compound, space group, case, experiment, method, linear specific heat coefficient γ [mJ/(mol K²)]
Ag3RhCo6, P3m1, -, -, PBEsol+DMFT, 174.3
ScCoNiGe₂, I4̄m2, -, -, PBEsol+DMFT, 15.295
Co₂Pt, P3̄m1, -, -, PBEsol+DMFT, 48.15
LaCo₂In₂B, P4/mmm, -, -, PBEsol+DMFT, 34.038
YFe2Ga2C, P4/mmm, -, -, PBEsol+DMFT, 18.402
CoFe₃N₄, Fmm2, -, -, PBEsol+DMFT, 15.888
Cu₃CoSe₄, P4̄3m, -, -, PBEsol+DMFT, 30.528
NbPtGe, P2₁/m, -, -, PBEsol+DMFT, 2.970
FeCoAl₂, P4/mmm, -, -, PBEsol+DMFT, 13.668
Ni₂Cu₂Zn, R3̄m, -, -, PBEsol+DMFT, 24.265
Hf2TiCrN4, P2/m, -, -, PBEsol+DMFT, 21.712
Sc₄PtNi₂Ga, R3̄m, -, -, PBEsol+DMFT, 13.432
SrFeCoP2, I-4m2, -, -, PBEsol+DMFT, 6.435
Mg₂NbO₃, C2/m, -, -, PBEsol+DMFT, 2.910
Ni4N, Pm-3m, -0.8% biaxial strain in the (001) plane, -, PBEsol+DMFT, 27.555
MnV4Co2Pd, I4/mmm, -, -, PBEsol+DMFT, 88.00
TaNiP, P6₃/mmc, in the HfNiP lattice, -, PBEsol+DMFT, 2.055
Fe₃Ir₅CoNi, Pm, -, -, PBEsol+DMFT, 65.65
HfVPb3S10, P3m1, on the lattice of HfVSn3S10, -, PBEsol+DMFT, 60.84
MgTaRh2, Fm-3m, -, -, PBEsol+DMFT, 7.872
Co₃Ni, Pm3̄m, under an applied pressure of 1.5 GPa, -, PBEsol+DMFT, 78.64
V6Sn2O, Fm-3m, -, -, PBEsol+DMFT, 53.640
NbTe₂, P6₃/mmc, -, NbTe2 (C2/m): Sommerfeld coefficient 3 mJ/(mol K²), PBEsol+DMFT, 6.063
MoRu2, -, "(0001) film, about 13 Å thick, with Co for the outermost Ru", -, PBEsol+DMFT, 15.225